Simulation summary

Within DFT (PBEsol), Mo₂N₄TaW (Pmm2, no. 25) is found to have a lowest Γ-point phonon frequency excluding acoustic modes (imaginary reported as negative) of 127.4 cm^-1, an EPC constant λ of 0.920 and a conduction-electron mean free path at 300 K of 3.178 nm.